DFT-r2SCAN run on tetragonal Zn₅Al₂S₈ (space group I4̄m2, no. 119), temperature: 300 K finished: lattice thermal conductivity (a) = 11 W/(m K), lattice thermal conductivity (b) = 11 W/(m K), lattice thermal conductivity (c) = 12 W/(m K)
DFT-r2SCAN run on MoSi2-type Ti₂Pd (space group I4/mmm, no. 139), temperature: 600 K (remark: metallic, and in good metals electrons carry most of the heat; by r2SCAN, their part is 47 W/(m K) at 300 K; the lattice part leaves out scattering by electrons, so may be too high) finished: lattice thermal conductivity = 4.7 W/(m K), isotopically pure lattice thermal conductivity = 4.8 W/(m K), lattice thermal conductivity in 100 nm grains = 3.4 W/(m K), lattice thermal diffusivity = 1.8 mm²/s, isochoric heat capacity = 2.55 MJ/(m³ K), heat capacity weighted anharmonic linewidth percent of frequency = 3.5
r2SCAN+U run on Ca2NbMoO6 (space group P21/c), at 300 K finished: lattice thermal conductivity = 6.0 W/(m K), isotopically pure lattice thermal conductivity = 6.0 W/(m K), lattice thermal conductivity in 100 nm grains = 4.3 W/(m K), lattice thermal diffusivity = 2.2 mm²/s, isochoric heat capacity = 2.67 MJ/(m³ K), heat capacity weighted anharmonic linewidth percent of frequency = 2.0
DFT-r2SCAN run on monoclinic Ca₃Zr₂SnN₆ (space group C2/m, no. 12), temperature: 600 K finished: lattice thermal conductivity (a) = 4.5 W/(m K), lattice thermal conductivity (b) = 4.3 W/(m K), lattice thermal conductivity (c) = 3.6 W/(m K)
r2SCAN+U run on tetragonal CoAsO₄ (space group I4₁md, no. 109), temperature: 300 K finished: lattice thermal conductivity (a) = 29 W/(m K), lattice thermal conductivity (b) = 29 W/(m K), lattice thermal conductivity (c) = 55 W/(m K)
DFT-r2SCAN run on CuMgO2 (space group I41/amd), at 300 K finished: lattice thermal conductivity = 20 W/(m K), isotopically pure lattice thermal conductivity = 21 W/(m K), lattice thermal conductivity in 100 nm grains = 9.8 W/(m K), lattice thermal diffusivity = 6.0 mm²/s, isochoric heat capacity = 3.43 MJ/(m³ K), heat capacity weighted anharmonic linewidth percent of frequency = 2.2
DFT-r2SCAN run on GeSi (space group P-3m1), at 600 K finished: lattice thermal conductivity (a) = 34 W/(m K), lattice thermal conductivity (b) = 34 W/(m K), lattice thermal conductivity (c) = 23 W/(m K)
DFT-r2SCAN run on orthorhombic ordered Sr₀.₅Ca₁.₅Ge (space group Pmc2₁, no. 26), temperature: 300 K finished: lattice thermal conductivity (a) = 1.4 W/(m K), lattice thermal conductivity (b) = 1.2 W/(m K), lattice thermal conductivity (c) = 1.4 W/(m K)
DFT-r2SCAN run on Mg3ZnO4 (space group Pmmm), at 600 K finished: lattice thermal conductivity (a) = 10 W/(m K), lattice thermal conductivity (b) = 8.6 W/(m K), lattice thermal conductivity (c) = 8.1 W/(m K)
DFT-r2SCAN run on BaSi7N10 (space group Pc), at 600 K finished: lattice thermal conductivity (a) = 3.3 W/(m K), lattice thermal conductivity (b) = 3.4 W/(m K), lattice thermal conductivity (c) = 5.5 W/(m K)
r2SCAN+rVV10 run on tetragonal Sr₃Te₂S (space group I4/mmm, no. 139), temperature: 300 K finished: lattice thermal conductivity (a) = 4.1 W/(m K), lattice thermal conductivity (b) = 4.1 W/(m K), lattice thermal conductivity (c) = 2.5 W/(m K)
DFT-r2SCAN run on CaAlGeF (space group P4/nmm), at 300 K finished: lattice thermal conductivity = 5.5 W/(m K), isotopically pure lattice thermal conductivity = 5.6 W/(m K), lattice thermal conductivity in 100 nm grains = 4.3 W/(m K), lattice thermal diffusivity = 2.6 mm²/s, isochoric heat capacity = 2.10 MJ/(m³ K), heat capacity weighted anharmonic linewidth percent of frequency = 1.8
DFT-r2SCAN run on tetragonal HfTi₂Ni₄Sb₄ (space group I4̄2m, no. 121), temperature: 600 K finished: lattice thermal conductivity = 4.3 W/(m K), isotopically pure lattice thermal conductivity = 4.4 W/(m K), lattice thermal conductivity in 100 nm grains = 2.9 W/(m K), lattice thermal diffusivity = 2.0 mm²/s, isochoric heat capacity = 2.16 MJ/(m³ K), heat capacity weighted anharmonic linewidth percent of frequency = 1.2
DFT-r2SCAN run on hexagonal Ca₇H₁₂Cl₂ (space group P6̄, no. 174), temperature: 300 K finished: lattice thermal conductivity (a) = 5.9 W/(m K), lattice thermal conductivity (b) = 5.9 W/(m K), lattice thermal conductivity (c) = 10 W/(m K)
DFT-r2SCAN run on tetragonal In₂AlP₃ (space group I4̄m2, no. 119), temperature: 600 K finished: lattice thermal conductivity (a) = 16 W/(m K), lattice thermal conductivity (b) = 16 W/(m K), lattice thermal conductivity (c) = 11 W/(m K)
r2SCAN+U run on orthorhombic AgCoPdO₄ (space group Imma, no. 74), temperature: 600 K finished: lattice thermal conductivity = 4.8 W/(m K), isotopically pure lattice thermal conductivity = 4.9 W/(m K), lattice thermal conductivity in 100 nm grains = 3.9 W/(m K), lattice thermal diffusivity = 1.4 mm²/s, isochoric heat capacity = 3.39 MJ/(m³ K), heat capacity weighted anharmonic linewidth percent of frequency = 2.1
r2SCAN+U run on pyroxene SrMnGe₂O₆, temperature: 300 K finished: lattice thermal conductivity (a) = 4.6 W/(m K), lattice thermal conductivity (b) = 3.9 W/(m K), lattice thermal conductivity (c) = 5.0 W/(m K)
DFT-r2SCAN run on palladseite (Pd₁₇Se₁₅), temperature: 300 K (remark: metallic, and in good metals electrons carry most of the heat; the lattice part leaves out scattering by electrons, so may be too high) finished: lattice thermal conductivity = 1.5 W/(m K), isotopically pure lattice thermal conductivity = 1.5 W/(m K), lattice thermal conductivity in 100 nm grains = 1.1 W/(m K), lattice thermal diffusivity = 0.74 mm²/s, isochoric heat capacity = 2.06 MJ/(m³ K), heat capacity weighted anharmonic linewidth percent of frequency = 2.0
DFT-r2SCAN run on K3Y(BO3)2 (space group Pnnm), at 300 K finished: lattice thermal conductivity = 1.1 W/(m K), isotopically pure lattice thermal conductivity = 1.1 W/(m K), isochoric heat capacity = 2.04 MJ/(m³ K)
DFT-r2SCAN run on NaYSiO4 (space group Pnma), at 600 K finished: lattice thermal conductivity (a) = 2.5 W/(m K), lattice thermal conductivity (b) = 3.3 W/(m K), lattice thermal conductivity (c) = 2.8 W/(m K)
r2SCAN+rVV10 run on monoclinic LaInS₃ (space group P2₁/m, no. 11), temperature: 600 K finished: lattice thermal conductivity = 1.4 W/(m K), isotopically pure lattice thermal conductivity = 1.4 W/(m K), lattice thermal conductivity in 100 nm grains = 1.1 W/(m K), lattice thermal diffusivity = 0.90 mm²/s, isochoric heat capacity = 1.55 MJ/(m³ K), heat capacity weighted anharmonic linewidth percent of frequency = 6.5
DFT-r2SCAN run on olivine-type NaGdGeO₄, temperature: 300 K finished: lattice thermal conductivity = 3.8 W/(m K), isotopically pure lattice thermal conductivity = 3.9 W/(m K), lattice thermal conductivity in 100 nm grains = 2.7 W/(m K), lattice thermal diffusivity = 1.7 mm²/s, isochoric heat capacity = 2.28 MJ/(m³ K), heat capacity weighted anharmonic linewidth percent of frequency = 2.3
r2SCAN+rVV10 run on monoclinic ordered In₀.₅Al₀.₅S (space group C2/m, no. 12), temperature: 300 K finished: lattice thermal conductivity = 2.2 W/(m K), isotopically pure lattice thermal conductivity = 2.2 W/(m K), lattice thermal conductivity in 100 nm grains = 1.8 W/(m K), lattice thermal diffusivity = 1.5 mm²/s, isochoric heat capacity = 1.47 MJ/(m³ K), heat capacity weighted anharmonic linewidth percent of frequency = 4.5
DFT-r2SCAN run on cubic Cs₂KCuF₆ (space group Fm3̄m, no. 225), temperature: 300 K finished: lattice thermal conductivity = 1.4 W/(m K), isotopically pure lattice thermal conductivity = 1.4 W/(m K), lattice thermal conductivity in 100 nm grains = 1.2 W/(m K), lattice thermal diffusivity = 0.69 mm²/s, isochoric heat capacity = 2.07 MJ/(m³ K), heat capacity weighted anharmonic linewidth percent of frequency = 5.0